DFT results

With r2SCAN meta-GGA, we obtain for BaAg2O2 [I41/amd] an isochoric heat capacity (50 K) of 51.5 J/(mol K), an isochoric heat capacity (100 K) of 78.0 J/(mol K), an isochoric heat capacity (200 K) of 101.5 J/(mol K), an isochoric heat capacity (298 K) of 112.0 J/(mol K), an isochoric heat capacity (600 K) of 121.0 J/(mol K) and an isochoric heat capacity (1000 K) of 123.5 J/(mol K).
Calculations on tetragonal YSF with r2SCAN meta-GGA yield an isochoric heat capacity (50 K) of 10.2 J/(mol K), an isochoric heat capacity (100 K) of 34.2 J/(mol K), an isochoric heat capacity (200 K) of 59.1 J/(mol K), an isochoric heat capacity (298 K) of 66.9 J/(mol K), an isochoric heat capacity (600 K) of 72.6 J/(mol K) and an isochoric heat capacity (1000 K) of 74.1 J/(mol K).
With PET-OMAD-S (machine-learned potential), we obtain for hexagonal AgCu₂Pt [P-6m2, hexagonal] an entropy at 298.15 K of 151.68 J/(mol K).
Calculations on Cs2H2P2O7 [C2/c] with r2SCAN meta-GGA yield an isochoric heat capacity (50 K) of 74 J/(mol K), an isochoric heat capacity (100 K) of 113 J/(mol K), an isochoric heat capacity (200 K) of 162 J/(mol K), an isochoric heat capacity (298 K) of 198 J/(mol K), an isochoric heat capacity (600 K) of 261 J/(mol K) and an isochoric heat capacity (1000 K) of 292 J/(mol K).
Calculations on Sr3Mg3Sn8 [Immm] with r2SCAN meta-GGA yield an energy above hull of 129 meV/atom, a cohesive energy of 2.96 eV/atom, a states at Fermi level of 0.40 per eV per atom, an unenhanced Sommerfeld coefficient of 13.2 mJ/(mol K²), a density of 5.22 g/cm³ and a formation energy with spin-orbit coupling of -0.343 eV/atom.
With DFT (PBEsol), we obtain for tetragonal CuPd₂Sn [P4/mmm, tetragonal] a mean linear thermal expansion coefficient at 300 K of 13.82 10⁻⁶/K, a mean Grüneisen parameter at 300 K of 2.582, a heat capacity at constant pressure at 300 K of 100.48 J/(mol K) and an entropy at 298.15 K of 154.40 J/(mol K).
Calculations on Cd6RhO8 [Fm-3m] with r2SCAN meta-GGA yield an energy above hull of 30 meV/atom, a cohesive energy of 3.47 eV/atom, a states at Fermi level of 0.22 per eV per atom, an unenhanced Sommerfeld coefficient of 7.8 mJ/(mol K²) and a density of 7.45 g/cm³.
With r2SCAN meta-GGA, we obtain for ScCoZn [Pnma] an energy above hull of 121 meV/atom, a cohesive energy of 3.63 eV/atom, a states at Fermi level of 0.53 per eV per atom, an unenhanced Sommerfeld coefficient of 3.78 mJ/(mol K²) and a density of 6.07 g/cm³.
Calculations on W2AlNi [Pmm2] with PBEsol+DMFT yield an electronic heat capacity coefficient γ of 11.460 mJ/(mol K²).
With r2SCAN meta-GGA, we obtain for AuSn:Fe (2 Fe_Au per 10 Au sites) a volume change on forming from the elements of 0.533 %, a heat of formation of -0.123 eV/atom and an energy above competing phases of 0.044 eV/atom.
Calculations on hexagonal Ti₄AlGaO₂ [P-6m2, hexagonal] (1/1 superlattice) with PBEsol+DMFT yield an electronic heat capacity coefficient γ of 15.232 mJ/(mol K²).
Calculations on orthorhombic NiSbAs [Pmn2₁, orthorhombic] (element: Sb) with PBEsol, harmonic, at constant volume yield a harmonic heat capacity at 298 K by PBEsol of 70.5 J/(mol K).
With r2SCAN meta-GGA, we obtain for orthorhombic BaLaON [Pca2₁, orthorhombic] a vibrational entropy (50 K) of 17.2 J/(mol K), a vibrational entropy (100 K) of 46.0 J/(mol K), a vibrational entropy (200 K) of 93.2 J/(mol K), a vibrational entropy (298 K) of 127.6 J/(mol K), a vibrational entropy (600 K) of 193.2 J/(mol K) and a vibrational entropy (1000 K) of 243.2 J/(mol K).
Calculations on hexagonal ScCuSi [P-62m, hexagonal] with r2SCAN meta-GGA yield an energy above hull of 0.0 meV/atom, a cohesive energy of 4.89 eV/atom, a states at Fermi level of 0.16 per eV per atom, an unenhanced Sommerfeld coefficient of 1.17 mJ/(mol K²) and a density of 4.90 g/cm³. When ScCuSi (P-62m) is measured, the density is 4.85 g/cm³ (Fe2P type, X-ray density, X-ray powder diffraction).
Calculations on orthorhombic Co₂N [Pnnm, orthorhombic] ((001) biaxial strain, ε = +1.6%) with PBEsol+DMFT yield an electronic heat capacity coefficient γ of 15.369 mJ/(mol K²).
With r2SCAN meta-GGA, we obtain for Y6Mg23Zn [Fm-3m] an energy above hull of 6 meV/atom, a cohesive energy of 2.28 eV/atom, a states at Fermi level of 0.62 per eV per atom, an unenhanced Sommerfeld coefficient of 43.8 mJ/(mol K²) and a density of 2.62 g/cm³.
With r²SCAN+U, we obtain for tetragonal RbCuMn₂Cl₇ [I-4m2, tetragonal] an energy above hull of 70 meV/atom, a states at Fermi level of 0.24 per eV per atom, an unenhanced Sommerfeld coefficient of 6.2 mJ/(mol K²) and a density of 3.24 g/cm³.
With r2SCAN meta-GGA, we obtain for Au₄Al with palladium occupying 8 out of 16 gold sites and lead occupying 1 out of 4 aluminum sites (remark: it fails the test of stability) a volume change on forming from the elements of -3.12 %, a heat of formation of -0.3411 eV/atom and an energy above competing phases of 0.0827 eV/atom.
With r2SCAN meta-GGA, we obtain for tetragonal LaTaSn [P4/nmm, tetragonal] an energy above hull of 224 meV/atom, a cohesive energy of 5.44 eV/atom, a states at Fermi level of 0.39 per eV per atom, an unenhanced Sommerfeld coefficient of 2.79 mJ/(mol K²), a density of 9.16 g/cm³ and a formation energy with spin-orbit coupling of -0.396 eV/atom.
Calculations on orthorhombic KCuPO₄ [Cmce, orthorhombic] with r2SCAN meta-GGA yield a vibrational entropy (50 K) of 14.0 J/(mol K), a vibrational entropy (100 K) of 44.8 J/(mol K), a vibrational entropy (200 K) of 100.8 J/(mol K), a vibrational entropy (298 K) of 144.9 J/(mol K), a vibrational entropy (600 K) of 243.6 J/(mol K) and a vibrational entropy (1000 K) of 326.2 J/(mol K).
Calculations on Sr3Cu2O7 [I4/mmm] with r2SCAN meta-GGA yield an energy above hull of 75 meV/atom, a cohesive energy of 4.57 eV/atom, a states at Fermi level of 0.37 per eV per atom, an unenhanced Sommerfeld coefficient of 10.4 mJ/(mol K²) and a density of 5.68 g/cm³.
With r2SCAN meta-GGA, we obtain for triclinic La₈Ir₃Pt₂ [P-1, triclinic] an energy above hull of 45 meV/atom, a cohesive energy of 5.76 eV/atom, a states at Fermi level of 0.76 per eV per atom, an unenhanced Sommerfeld coefficient of 23.3 mJ/(mol K²), a density of 8.65 g/cm³ and a formation energy with spin-orbit coupling of -0.793 eV/atom.
With r2SCAN meta-GGA, we obtain for monoclinic CaInSn [P2₁/c, monoclinic] an energy above hull of 76 meV/atom, a cohesive energy of 3.08 eV/atom, a states at Fermi level of 0.19 per eV per atom, an unenhanced Sommerfeld coefficient of 1.35 mJ/(mol K²), a density of 5.20 g/cm³ and a formation energy with spin-orbit coupling of -0.499 eV/atom.
Calculations on tetragonal TaCo₂Ni [P4/mmm, tetragonal] with r2SCAN meta-GGA yield an energy above hull of 20 meV/atom, a cohesive energy of 5.69 eV/atom, a states at Fermi level of 0.26 per eV per atom, an unenhanced Sommerfeld coefficient of 2.44 mJ/(mol K²), a density of 12.54 g/cm³ and a formation energy with spin-orbit coupling of -0.180 eV/atom.
With r2SCAN meta-GGA, we obtain for monoclinic MgAg₂Zn₃ [C2/m, monoclinic] an energy above hull of 48 meV/atom, a cohesive energy of 2.04 eV/atom, a states at Fermi level of 0.23 per eV per atom, an unenhanced Sommerfeld coefficient of 3.30 mJ/(mol K²) and a density of 7.61 g/cm³.
Calculations on rhombohedral Zr₂CoZn₃ [R-3m, rhombohedral] with r2SCAN meta-GGA yield an energy above hull of 48 meV/atom, a cohesive energy of 3.72 eV/atom, a states at Fermi level of 0.44 per eV per atom, an unenhanced Sommerfeld coefficient of 6.24 mJ/(mol K²) and a density of 7.58 g/cm³.
With r2SCAN meta-GGA, we obtain for monoclinic MoAl₄ [Cm, monoclinic] a vibrational entropy (50 K) of 4.5 J/(mol K), a vibrational entropy (100 K) of 25.5 J/(mol K), a vibrational entropy (200 K) of 77.0 J/(mol K), a vibrational entropy (298 K) of 118.0 J/(mol K), a vibrational entropy (600 K) of 199.0 J/(mol K) and a vibrational entropy (1000 K) of 261.5 J/(mol K).
Calculations on tetragonal ScMn₁₂ [I-4m2, tetragonal] with r2SCAN meta-GGA yield an energy above hull of 33 meV/atom, a cohesive energy of 3.29 eV/atom, a states at Fermi level of 0.34 per eV per atom, an unenhanced Sommerfeld coefficient of 10.5 mJ/(mol K²) and a density of 5.85 g/cm³.
Calculations on orthorhombic ScAlN₂ [Pmmm, orthorhombic] with DFT (PBEsol) yield a lowest optical phonon at the zone centre (negative if imaginary) of 167.3 cm⁻¹, a mean linear thermal expansion coefficient at 300 K of 8.699 10⁻⁶/K, a mean Grüneisen parameter at 300 K of 1.981, a heat capacity at constant pressure at 300 K of 73.16 J/(mol K) and an entropy at 298.15 K of 56.56 J/(mol K).
With r2SCAN meta-GGA, we obtain for monoclinic NbVSi₄ [P2, monoclinic] an energy above hull of 30 meV/atom, a cohesive energy of 5.43 eV/atom, a states at Fermi level of 0.44 per eV per atom, an unenhanced Sommerfeld coefficient of 6.18 mJ/(mol K²) and a density of 5.21 g/cm³.
Calculations on monoclinic YMoAlC [C2/c, monoclinic] with PET-MAD, harmonic, on a structure that the potential relaxed and DFT didn't yield a ratio of the lowest phonon gap's upper edge to its lower (1 if there is no gap) by a learned potential of 1.05, a zero-point energy by a learned potential of 48.3 meV per atom and a vibrational entropy at 298 K by a learned potential of 99.6 J/(mol K).
With r2SCAN meta-GGA, we obtain for monoclinic TiTaNi₃ [C2/m, monoclinic] an energy above hull of 77 meV/atom, a cohesive energy of 5.64 eV/atom, a states at Fermi level of 0.53 per eV per atom, an unenhanced Sommerfeld coefficient of 6.25 mJ/(mol K²), a density of 10.23 g/cm³ and a formation energy with spin-orbit coupling of -0.321 eV/atom.